Simulation summary

At the DFT (r2SCAN) level, Rb4P2O7 in P6_3/mmc shows a m_e* (∥ ab) of 0.61 m0 and an electron effective mass along c of 0.52 m0.
According to r2SCAN+rVV10, PbAcO2I in P2_1/m has an effective mass m_n* for electrons 10° away from [101] of 0.37 m0 and an effective electron mass m*_e (⊥ to that direction) of 0.76 m0.